Computed values

Sr2Au3ZnGe4 (P-4m2) | r²SCAN | energy above the ground-state hull: 13 meV per atom | E_coh: 3.59 eV/atom | DOS(E_F): 0.33 per eV per atom | bare linear specific-heat coefficient γ_b: 7.8 mJ/(mol K²) | calculated density: 8.80 g/cc | formation energy per atom including spin-orbit coupling: -0.518 eV/atom
orthorhombic SrNp2F11 (Ibam, No. 72) | r²SCAN+U | energy above the ground-state hull: 57 meV per atom | DOS(E_F): 0.41 per eV per atom | bare linear specific-heat coefficient γ_b: 13.7 mJ/(mol K²) | calculated density: 5.05 g/cc | density of states at the Fermi energy including spin-orbit interaction: 0.41 per eV per atom
orthorhombic LaCuZn2Al (Imm2, No. 44) | r²SCAN | energy above the ground-state hull: 41 meV per atom | E_coh: 3.24 eV/atom | DOS(E_F): 0.63 per eV per atom | bare linear specific-heat coefficient γ_b: 7.35 mJ/(mol K²) | calculated density: 6.28 g/cc
monoclinic V6CP2 (C2/m, No. 12) | r²SCAN | energy above the ground-state hull: 3 meV per atom | E_coh: 5.48 eV/atom | DOS(E_F): 0.52 per eV per atom | bare linear specific-heat coefficient γ_b: 11.07 mJ/(mol K²) | calculated density: 5.90 g/cc
Ni3Pd7 (C2/m) | r²SCAN | energy above the ground-state hull: 33 meV per atom | E_coh: 4.25 eV/atom | DOS(E_F): 0.81 per eV per atom | bare linear specific-heat coefficient γ_b: 19.2 mJ/(mol K²) | calculated density: 11 g/cc
BaHf4Se8 (R-3m) | r²SCAN+rVV10 | energy above the ground-state hull: 18 meV per atom | E_coh: 5.54 eV/atom | DOS(E_F): 0.32 per eV per atom | bare linear specific-heat coefficient γ_b: 9.8 mJ/(mol K²) | calculated density: 6.52 g/cc | formation energy per atom including spin-orbit coupling: -1.650 eV/atom
TaPt4Be3 (P4/mmm) | r²SCAN | energy above the ground-state hull: 0.0 meV per atom | E_coh: 6.03 eV/atom | DOS(E_F): 0.28 per eV per atom | bare linear specific-heat coefficient γ_b: 5.28 mJ/(mol K²) | calculated density: 16.43 g/cc | formation energy per atom including spin-orbit coupling: -0.756 eV/atom
trigonal Tl3AcOs2O9 (P-3m1, No. 164) | r²SCAN | energy above the ground-state hull: 85 meV per atom | E_coh: 4.87 eV/atom | DOS(E_F): 0.42 per eV per atom | bare linear specific-heat coefficient γ_b: 14.8 mJ/(mol K²) | calculated density: 10.14 g/cc | formation energy per atom including spin-orbit coupling: -1.403 eV/atom